{"compound": "YInSiMoS8", "space_group": "I-4m2", "method": "PET-MAD-S 1.6 (machine-learned potential)", "unit-cell volume [Å³]": 584.4, "number of atoms in the cell": 24}
{"compound": "Mn3Cr2Ge3O12", "space_group": "Ia-3d", "method": "r²SCAN+U", "unit-cell volume [Å³]": 1749, "number of formula units Z": 8}